First-principles data

| compound | symmetry | system | functional | remark | result |
|---|---|---|---|---|---|
| HfZrO4 | Pc, #7 | La_Zr defect, ordered alloy phase | r2SCAN meta-GGA | the host may rearrange around La_Zr(+1) | transition level ε(0/+1) measured from the VBM -0.06 eV |
| Bi6HfO8(PO4)2 | C2, #5 | Al_Hf defect | HSE06 hybrid DFT | - | transition level ε(-1/+1) measured from the VBM 0.68 eV; transition level ε(-1/+1) measured down from the CBM 3.44 eV |
| Ba3Ca2Si2N6 | C2/c, #15 | V_Ba defect, Wyckoff site 8f, x = 0.06, y = 0.24, z = 0.99 | r2SCAN with HSE06 band edges | further charges may be stable | transition level ε(-2/-1) measured from the VBM 0.76 eV; transition level ε(-2/-1) measured down from the CBM 1.87 eV |
| Mg2BrCl3 | R-3m, #166 | Se_Br defect | HSE06 hybrid DFT | - | transition level ε(+1/+3) measured from the VBM 0.38 eV; transition level ε(+1/+3) measured down from the CBM 6.14 eV; transition level ε(0/+1) measured from the VBM 1.48 eV; transition level ε(0/+1) measured down from the CBM 5.04 eV; transition level ε(-1/0) measured from the VBM 2.61 eV; transition level ε(-1/0) measured down from the CBM 3.91 eV |
| 2H-MoSeS | P6_3mc, #186 | N_Se defect | r2SCAN+rVV10 with HSE06 band edges | - | transition level ε(-1/0) measured from the VBM 0.26 eV; transition level ε(-1/0) measured down from the CBM 1.11 eV |
| m-ZrO2 | - | H_i–La_Zr complex | HSE06 hybrid DFT | - | transition level ε(0/+1) measured from the VBM 0.50 eV; transition level ε(0/+1) measured down from the CBM 4.70 eV; transition level ε(-2/0) measured from the VBM 4.14 eV; transition level ε(-2/0) measured down from the CBM 1.07 eV |
| beta-SnB4O7 | - | C_O defect, site multiplicity 4, Wyckoff letter b, coordinates 0.22, 0.87, 0.27 | HSE06 hybrid DFT | further charges may be stable | transition level ε(-1/0) measured from the VBM 1.00 eV; transition level ε(-1/0) measured down from the CBM 3.79 eV; transition level ε(-2/-1) measured from the VBM 2.21 eV; transition level ε(-2/-1) measured down from the CBM 2.58 eV |
| Mg2GaPN4 | Pmn2_1, #31 | V_N defect, site multiplicity 4, Wyckoff letter b, coordinates 0.22, 0.81, 0.09 | DD-RSH-CAM | further charges may be stable | transition level ε(+2/+3) measured from the VBM 1.17 eV; transition level ε(+2/+3) measured down from the CBM 3.74 eV; transition level ε(+1/+2) measured from the VBM 1.26 eV; transition level ε(+1/+2) measured down from the CBM 3.65 eV; transition level ε(0/+1) measured from the VBM 3.00 eV; transition level ε(0/+1) measured down from the CBM 1.91 eV |
| Cu2O | Pn-3m | Na on Cu's site next to interstitial H | r2SCAN meta-GGA | Na_Cu–H_i(-1) is lower with its parts further apart | transition level ε(-1/0) measured from the VBM 0.85 eV |
| LuBi3O6 | R-3, #148 | H_i defect | DD-RSH-CAM | - | transition level ε(-1/+1) measured from the VBM 3.30 eV; transition level ε(-1/+1) measured down from the CBM 0.80 eV |
| diamond cubic Si | Fd-3m, #227 | Zn_Si–Al_Si complex | HSE06 hybrid DFT | - | transition level ε(-1/0) measured from the VBM 0.21 eV; transition level ε(-1/0) measured down from the CBM 0.93 eV |
| YSbS3 | P2_1/m, #11 | N_S defect, 2e site (0.46, 0.25, 0.33) | r2SCAN+rVV10 with HSE06 band edges | - | transition level ε(+1/+2) measured from the VBM 0.13 eV; transition level ε(+1/+2) measured down from the CBM 1.25 eV; transition level ε(-1/+1) measured from the VBM 0.30 eV; transition level ε(-1/+1) measured down from the CBM 1.08 eV |